AMSET without the carriers' screening of phonons (r2SCAN's bands fitted to HSE06's, with spin-orbit coupling) predicts that AgScSe$_2$ in P3m1 (temperature: 300, bands: hse06, carriers: electrons, doping: 19) has a Seebeck coefficient calculated with AMSET at 300 K and an electron concentration of 10¹⁹ cm⁻³ of -387 μV K⁻¹, a maximum n-type power factor at 300 K (AMSET) of 9.6 μW/(cm K²), a maximum n-type power factor along the best axis at 300 K (AMSET) of 11.6 μW/(cm K²), a best-to-worst-axis S²σ ratio at 300 K from AMSET, at the electron concentration that maximizes the best-axis S²σ of 2.2 and a maximum n-type thermoelectric figure of merit at 300 K for an assumed κ$_L$ of 0.23.